r²SCAN gives gamma-lanthanum metaborate (no spin) a formation energy of -2.97 eV/atom.

r²SCAN predicts that K₂PrZr(PO₄)₃ [#198] has a V_zz at the Zr nucleus of -3.98 ×10²¹ V/m², an asymmetry parameter of the electric field gradient at Zr of 0.00, a Zr quadrupolar coupling magnitude of 17.0 MHz, a highest Zr NQR frequency of 5.09 MHz, a V_zz at the P nucleus of -2.03 ×10²¹ V/m² and an asymmetry parameter of the electric field gradient at P of 0.78.

r²SCAN with HSE06 band edges gives O(N) in Zn₄P₆ON₁₂ [#217] an E(+/0) - E_VBM of 3.70 eV and an E_CBM - E(+/0) of 0.94 eV.

HSE gives Al on Zr's site next to La on Hf's site in HfZrO4 [Pc] (an ordered alloy) an E_bind for Al(Zr)⁻ + La(Hf)⁻ → (Al(Zr)-La(Hf))²⁻ (energy released on pairing) of 0.12 eV.

GGA-PBEsol predicts that Ti₂Mo₂C₃ [#12] has a lowest Γ-point phonon frequency excluding acoustic modes (imaginary reported as negative) of 191.2 cm^-1.

r²SCAN+rVV10 gives Tl₂ScNpSe₄ [#10] a formation energy of -1.39 eV/atom.

GGA-PBEsol gives cubic perovskite BZO a static relative permittivity of 74.1. In the lab, it shows a static permittivity of 43 (ceramic, at 1 MHz).

r²SCAN + spin-orbit coupling predicts that RbZn₄As₂P [#123] has a spin splitting of the valence band of 0.00 meV, a coefficient α of the SOC-induced valence-band spin splitting of 0.00 eV Å, a magnitude of the conduction-band spin splitting of 0.00 meV and a conduction band spin splitting parameter α_c of 0.00 eV Å.

HSE predicts that TaRh₂Cu [#47] has a speed of sound (shear waves, polycrystal) of 2.723 km/s and a θ_D from elastic constants of 373.9 K.

r²SCAN+rVV10 predicts that Ba₄CeS₆ [#167] has a DOS effective mass m_d* of the conduction band of 27 mₑ, a 300 K effective density of conduction-band states N_C of 3.6e+21 cm^-3, a splitting between the lowest and second-lowest conduction bands of 0.00 eV, an effective hole mass of 3.3 mₑ, a valence-band density-of-states effective mass of 4.0 mₑ and a 300 K effective density of valence-band states N_V of 2e+20 cm^-3.

r²SCAN predicts that CaPt₃O₄ [#223] has an interband imaginary permittivity ε″ at 0.5 eV of 25, an interband imaginary permittivity ε″ at 0.75 eV of 12, an interband imaginary permittivity ε″ at 1 eV of 25, an interband imaginary permittivity ε″ at 1.25 eV of 13, an interband imaginary permittivity ε″ at 1.5 eV of 12 and an interband imaginary permittivity ε″ at 2 eV of 10.

r²SCAN+U gives olivine manganic phosphate a net spin moment of 0.00 μB per atom.